r²SCAN predicts that intermetallic HfTiRe (P4/nmm, #129) has a unit cell volume (Z = 2) of 106.0 Å³.
r²SCAN predicts that BaCaPd$_{2}$O$_{5}$ (barium calcium palladium oxide) (Cmc2$_{1}$, #36) has a unit cell volume of 983.5 Å³ and a number of atoms in the cell of 72.
r²SCAN predicts that W3S4 (R-3) has a unit cell volume (hexagonal axes, 42 atoms) of 806.0 Å³.
GGA-PBEsol predicts that intermetallic GdY (P$\bar{6}$m2, #187) has a conventional cell volume (Z = 1) of 62.18 Å³ and a volume per atom of 31.09 Å³.
Stillinger-Weber (force field) predicts that Cd$_{2}$HgZnS$_{4}$ (cadmium mercury zinc sulfide) (P3m1, #156) has a conventional cell volume of 188.1 Å³, a number of formula units Z of 1 and a volume per atom of 23.51 Å³.
r²SCAN predicts that ZnIrTaO$_{6}$ (zinc iridium tantalum oxide) (P4$_{2}$nm, #102) has a unit cell volume of 200.2 Å³ and a number of atoms in the cell of 18.
r²SCAN predicts that Li$_{2}$Eu$_{5}$O$_{8}$ (lithium europium oxide) (C2/m, #12) has a unit cell volume (30 atoms) of 394.5 Å³ and a volume per atom of 13.15 Å³.
r2SCAN+rVV10 gives intermetallic CsBaBi (Pnma, #62) a volume of the unit cell (Z = 4) of 592.7 Å³ and a volume per atom of 49.39 Å³.
HSE predicts that intermetallic Mo$_{2}$Ru$_{3}$Al (Cmmm, #65) has a volume of the conventional unit cell (Z = 2) of 167.4 Å³ and a volume per atom of 13.95 Å³.
r²SCAN gives YGa3Ge (C2/m) a unit cell volume (Z = 8) of 787.2 Å³.
TM gives intermetallic Cd$_{5}$Cu (P4/mmm, #123) a unit cell volume of 113.6 Å³ and a number of atoms in the cell of 6.
r²SCAN predicts that GaPSe4 (I-4) has a unit-cell volume (Z = 2) of 321.6 Å³.